Simulation summary

With DFT (r2SCAN), we obtain for Sr₂Pd₄ZnSb₃ (P4̄m2) a reflectance (450 nm) of 38 %, a reflectance (550 nm) of 55 %, a reflectance (633 nm) of 56 % and a reflectance (650 nm) of 56 %.
With r2SCAN+rVV10+SOC, we obtain for MoV₂C₂ (R3̄m) a formation energy of -0.4 eV/atom.
With RPA@r2SCAN, we obtain for CaPbMo₂O₈ (I4̄) a formation energy of -2.2 eV/atom.
With PBEsol+U, we obtain for Sr₂BiNiO₆ (I4/m) an electronic permittivity of 11.6, an ionic permittivity of 13.3, a refractive index of 3.41, a birefringence of 0.555, a reflectance below the gap of 0.298 and an electronic polarisability of 24.0 Å³ per formula unit.
Calculations on electrons in CuPtRhS4 (Imma) with r2SCAN with spin–orbit coupling (remark: The undoped crystal's own electrons and holes change the coefficient by 10 μV/K or more up to 10¹⁸ per cm³ at 600 K and up to 10¹⁹ at 900 K, and the second set's often at heavier doping and lower temperature too. Those values hang on the gap, and on giving electrons and holes the same relaxation time. r2SCAN usually makes a gap too narrow. HSE06 gives these bands a gap of 1.32 eV) yield a Seebeck coefficient at 600 K (doping 1e+18 per cm³) of -545 μV/K, a Seebeck coefficient at 600 K (doping 1e+19 per cm³) of -442 μV/K, a Seebeck coefficient at 600 K (doping 1e+20 per cm³) of -253 μV/K and a Seebeck coefficient at 600 K (doping 1e+21 per cm³) of -103 μV/K.
Calculations on Sr3Al5 (P63/mmc) with DFT (r2SCAN) yield an absorption of a small sphere in water (400 to 700 nm) of 17 μm²/μm³ and an absorption of a small sphere in water (700 to 1350 nm) of 6.0 μm²/μm³.
With DFT-PBEsol, we obtain for Cd4Zn2Se5Te (Cm) a bulk modulus of 53 GPa.
Calculations on Sc₂MgHf (R3m) with DFT (r2SCAN) yield a mean Bader basin volume (Sc) of 17.6 Å³, a mean Bader basin volume (Mg) of 26.7 Å³ and a mean Bader basin volume (Hf) of 33.2 Å³.